- monoclinic PtSeS (P2/m): SCAN+rVV10 (remark: doubtful: it includes the strain energy of another functional's geometry) energy of formation -0.5 eV/atom
- wolframite-type TaScO4 (P2/c), +0.75% biaxial strain in the (010) plane: DFT-PBEsol lowest optical phonon at the zone centre (negative if imaginary) 111.3 cm⁻¹
- BaSrCa2Bi2O (I4mm): PBEsol+D3(BJ) (remark: doubtful: it includes the strain energy of another functional's geometry) energy of formation -1.7 eV/atom
- triclinic C6H18AsO6P3S6 (P-1): r2SCAN+rVV10 energy above hull 128 meV/atom, cohesive energy 3.96 eV/atom, density 1.83 g/cm³
- Pt6Cu5As (Immm): DFT-r2SCAN elastic constant (C11) 278 GPa, elastic constant (C12) 182 GPa, elastic constant (C13) 175 GPa, elastic constant (C22) 233 GPa, elastic constant (C23) 185 GPa, elastic constant (C33) 277 GPa
- monoclinic PtGeSe4 (C2/m), at 600 K: r2SCAN+rVV10 median speed (heat carriers along the worst direction) 1.2 km/s, median lifetime (heat carriers along the worst direction) 46 ps
- monoclinic SmPO4 (P21/c): DFT-r2SCAN field gradient Vzz (P) -1.05 ×10²¹ V/m², field gradient's asymmetry (P) 0.39
- orthorhombic GaBa (Pnma): DFT-r2SCAN resistivity times mean free path along worst axis 84.0 ×10⁻¹⁶ Ω m²